Calculated properties

[HSE06] Ho2O2Se (P-3m1), holes: Seebeck coefficient S at T = 300 K and doping concentration 1e+18 cm⁻³ = 573 uV/K, Seebeck coefficient S at T = 300 K and doping concentration 1e+19 cm⁻³ = 375 uV/K, Seebeck coefficient S at T = 300 K and doping concentration 1e+20 cm⁻³ = 187 uV/K, Seebeck coefficient S at T = 300 K and doping concentration 1e+21 cm⁻³ = 45 uV/K
[r²SCAN+rVV10] monoclinic C16H16N6O8 (C2): bulk modulus B0 = 18 GPa
[r2SCAN] MgFe2Ni3Sb3 (I-4m2): rigidity modulus = 53 GPa, Young's modulus E = 137 GPa
[r2SCAN] BaRh3In2 (P6/mmm): bulk modulus B0 = 106 GPa
[r2SCAN] tetragonal Ti4MoCo5 (P4/mmm): electron occupation of the 3d subshell per titanium atom = 2.9, barycentre of the filled part of the Ti 3d band referenced to the Fermi energy = -2.36 eV, electron occupation of the 4d subshell per molybdenum atom = 5.4, barycentre of the filled part of the Mo 4d band referenced to the Fermi energy = -2.88 eV, electron occupation of the 3d subshell per cobalt atom = 7.7, barycentre of the filled part of the Co 3d band referenced to the Fermi energy = -2.77 eV
[SOGGA] Cu7Al6 (R-3m), (10-11) surface, 8.3 Å film (remark: doubtful: it includes the strain energy of another functional's geometry): surface energy γ = 1.55 J m⁻²
[HSE06+D3] germanium monophosphide, 2D sheet, parallel bilayer, P-on-P stacking: ionization potential = 5.90 eV
[r²SCAN+rVV10] tetragonal Fr4O5Te (I4): effective mass of conduction electrons within the a–b plane = 0.35 mₑ, electron effective mass along [001] = 0.37 mₑ
[r²SCAN+rVV10] monoclinic IrAsS4 (C2/m), at a temperature of 300 K: κ-weighted median phonon group velocity for transport along the least conductive direction = 1.1 km/s, median relaxation time of heat-carrying phonons along the lowest-κ direction = 84 ps
[PBEsol] rhombohedral InGeTe2 (R-3m), (0001) biaxial strain, ε = +3%: lowest q = 0 optical phonon frequency ν_opt (minus sign if imaginary) = 49.56 cm-1, basal-plane resistivity due to electron-phonon scattering at 300 K = 43.67 uOhm cm, ρph(300 K) along c = 35.93 uOhm cm, electron-phonon coupling constant λ = 0.928, electronic mean free path at T = 300 K = 3.953 nm
[r2SCAN] hexagonal Pt2Te (P6_3/mmc), +3% uniaxial deformation along [1-100]: mean ε_trans = -1.160 %
[r2SCAN] La8Zn7GeC8 (Cm) (remark: the magnetic order is undecided): maximum local magnetic moment = 0.03 μ_B, magnetization = 0.02 T, abs((N_↑ − N_↓)/(N_↑ + N_↓)) at EF = 12 %
[r²SCAN+rVV10] a-Si0.86Al0.14O0.611N0.879 (remark: a learned potential made the glass): density = 2.877 g cm⁻³, elastic modulus = 184.939 GPa, mean cationic coordination number ⟨CN⟩ = 4.024, mean bond length = 1.726 Å, formation energy per atom = -1.780 eV atom⁻¹
[HSE06] tetragonal Sc2Bi2TeSe (P4mm), (100) biaxial strain, ε = +1%: strain energy = 1.487 meV/atom, mean biaxial stress (tension positive) = 0.995 GPa
[r²SCAN+rVV10] monoclinic NdCu2Sn2 (C2/m): density = 8.17 g cm⁻³, energy relative to the most stable decomposition products = -23 meV/atom, DOS at the Fermi level = 0.25 per eV per atom
[r2SCAN] tetragonal HfPd6Sb (P4/mmm): unscreened free-carrier plasma energy ħω_p = 3.44 eV, minimum unscreened plasma energy over polarizations = 2.71 eV, energy of the lowest plasmon mode = 9.67 eV, solar absorptance αs (opaque) = 44 %, visible transmittance T_vis at a film thickness of 10 nm = 16 %, energy width ΔE of the hyperbolic window = 0.00 eV
[r²SCAN+rVV10] hexagonal CaScSbTe (P6_3mc): bulk modulus B0 = 53 GPa
[r²SCAN+rVV10 with HSE06 band edges] Im-3m Mo(111) on P63mc PbI2(0001) (remark: this method failed a lab check: a barrier's change between two metals on one substrate): electron barrier height = -0.510 eV, hole barrier height = 2.71 eV
[HSE06+SOC] trigonal TiSnGeO6 (P-31c), mobile electrons: Seebeck coefficient S at T = 300 K and doping concentration 1e+18 cm⁻³ = -534 uV/K, Seebeck coefficient S at T = 300 K and doping concentration 1e+19 cm⁻³ = -338 uV/K, Seebeck coefficient S at T = 300 K and doping concentration 1e+20 cm⁻³ = -156 uV/K, Seebeck coefficient S at T = 300 K and doping concentration 1e+21 cm⁻³ = -47 uV/K
[vdW-DF3-opt2] antifluorite dimagnesium silicide, -1% uniaxial deformation along [111]: calculated band gap = 0.15 eV; vs experimental value: unstrained Mg2Si (antifluorite, Fm-3m): band gap = 0.77 eV (0 K)
[r2SCAN] Hf3Ge2 in contact with CdS(10-10): energy per unit interface area = -0.34 J m⁻²
[r2SCAN] FrCrF6 (R-3m), no spin: calculated band gap = 0.00 eV
[r2SCAN] (105)-oriented tetragonal Cs2Rb4O surface (I4/mmm): surface energy γ = 0.07 J m⁻²
[r2SCAN] SrAuIn (P-62m): energy width ΔE of the hyperbolic window = 0.00 eV, absorptive part ε2 of the interband dielectric function averaged from 800 to 2500 nm = 35
[r2SCAN] rhombohedral Ba4Ir3NbO12 (R-3m): optical dielectric constant = 7.59, ionic part of the relative permittivity = 18.6, refractive index (RI) = 2.75, birefringence = 0.998, electronic zero-frequency reflectivity R(0) = 0.218, electronic polarizability αe = 45.3 Å³ per formula unit
[SevenNet-0 (machine-learned potential)] Cr3Si (Fm-3m), +1.6% uniaxial strain along [001], other dimensions held: lowest q = 0 optical phonon frequency ν_opt (minus sign if imaginary) = -44.11 cm-1
[r²SCAN+rVV10] monoclinic Ga2ThCl6 (P2_1/c): magnitude of e²qQ/h at the Th site = 1641 MHz, Th NQR frequency ν_NQR (highest line) = 477 MHz
[r2SCAN] TiTaCo2 (Fm-3m): plasma energy ħω_p = 4.36 eV, Fermi-surface rms average of vF = 3.50 ×10⁵ m/s, product of resistivity and mean free path = 10.5 ×10⁻¹⁶ Ω m², transport spin polarization = 49 %
[r2SCAN] CaNb2O4 (Pbcm), at 600 K: median speed of heat-carrying phonons along the highest-κ direction = 3.7 km/s, median lifetime of phonons carrying heat along the best-conducting direction = 5.1 ps
[r²SCAN+D4] (010)-oriented monoclinic Ga4N2PAs surface (Cm), 8.8 Å thick: surface ionization potential = 5.05 eV
[r2SCAN] crystalline Ta3Ir gate on amorphous ZrO2, interfacial oxygen 2 nm⁻² (remark: a learned potential made the glass): vacuum work function of the separated metal slab = 4.647 eV, unrelaxed work of adhesion = 3.835 J m⁻²
[HSE06] monoclinic Pb2CN2Br2 (C2/m): mean atomic volume = 24.0 Å^3/atom